Calculated properties

Compound	Symmetry	Theory	E_coh (RPA) [eV/atom]
ZrTi2O (zirconium titanium oxide)	Cmmm, orthorhombic	the RPA on formation and cohesion (on r²SCAN's orbitals)	5.90